Simulation summary

Calculations on Y3Zn2Al (P4/mmm) with r2SCAN meta-GGA yield an elastic modulus c11 of 98.1 GPa, an elastic modulus c12 of 45.1 GPa, an elastic modulus c13 of 54.2 GPa, an elastic modulus c33 of 92.4 GPa, an elastic modulus c44 of 60.7 GPa and an elastic modulus c66 of 56.6 GPa.
With r²SCAN+rVV10, we obtain for a Zr₃GeO₈(001)/Sb₂Te₂Se(0001) stack a work of separation (WoS) of 0.325 J/m2 and a shortest interatomic distance across the interface of 3.29 angstrom.
Calculations on triclinic Ti₅Ta₄W₂ (P1̄, #2) with r2SCAN meta-GGA yield a compression modulus of 161 GPa.
With r2SCAN meta-GGA, we obtain for a (010) slab of high-temperature clinoenstatite (MgSiO₃) (C2/c, #15) (top layer a half layer of O, then Mg, from the bulk band edges) a conduction band minimum below the vacuum level of 2.46 eV.
Calculations on monoclinic Zr₂Ta₃Ge₄ (P2₁/c, #14) with HSE06 hybrid DFT yield a density of states within about 0.4 eV of the Fermi energy of 0.293 states/eV per atom.
With r2SCAN meta-GGA, we obtain for tetragonal FePd₂Pt (P4/mmm, #123) a Fe 3d PDOS at EF (states/eV/Fe atom) of 0.48, a Pd 4d PDOS at EF (states/eV/Pd atom) of 0.56 and a Pt 5d PDOS at EF (states/eV/Pt atom) of 0.56.
With r2SCAN meta-GGA, we obtain for the (Al(Si) + C(N)) complex in orthorhombic Si₂N₂O (Cmc2₁, #36) a lowest energy found at a separation of 3.21 Å relative to the nearest-neighbor pair (charge state -2) of -0.84 eV, a lowest energy found at a separation of 3.23 Å relative to the nearest-neighbor pair (charge state -2) of -0.84 eV, a lowest energy found at a separation of 3.47 Å relative to the nearest-neighbor pair (charge state -2) of -0.83 eV, a lowest energy found at a separation of 3.89 Å relative to the nearest-neighbor pair (charge state -2) of -0.90 eV and a lowest energy found at a separation of 3.9 Å relative to the nearest-neighbor pair (charge state -2) of -0.90 eV.
With r2SCAN meta-GGA, we obtain for the V(Rh) (q = 0) defect in tetragonal Y₂Rh₄GaSi₃ (P4̄m2, #115) (site 2g at 0 0.5 0.64, Rh-rich) a formation energy E_f of 1.12 eV.
With r2SCAN meta-GGA, we obtain for rhombohedral PbSnTe₂ (R3̄m, #166) (remark: without spin-orbit coupling) a theoretical band gap Eg of 0.62 eV.
With r2SCAN meta-GGA, we obtain for RuGe4P4 (P1) an E_hull of 34 meV per atom, an atomization energy per atom of 4.19 eV/atom and a calculated density of 5.24 g cm⁻³.
With r²SCAN shifted to the HSE06 gap, we obtain for rhombohedral SrPo(BO₃)₂ (R3̄, #148) a no(589 nm) of 1.99 and a refractive index n in the crystallographic c direction at λ = 589 nm of 1.88.
With r2SCAN meta-GGA, we obtain for tetragonal Ta₄FeGe₃ (I4/mcm, #140) a DOS at the Fermi level of 0.42 per eV per atom.
With r²SCAN+rVV10, we obtain for rhombohedral CuScTe₂ (R3m, #160) (at 300 K) a wavenumber below which modes carry 50% of the heat in a polycrystal with 100 nm grains of 52 cm-1 and a wavenumber below which modes carry 90% of the heat in a polycrystal with 100 nm grains of 98 cm-1.
Calculations on Fe2PtNiN (P4/mmm) (at 10 GPa) with r2SCAN meta-GGA yield an average volume per atom of 10.8 Å3/atom.
With rVV10, we obtain for rhombohedral Sb₂Te₃ a lowest optical phonon frequency at Γ (imaginary shown as negative) of 45.56 cm-1.
With DFT-LDA, we obtain for tetragonal WRu₂Si (P4/mmm, #123) a compression modulus of 325 GPa.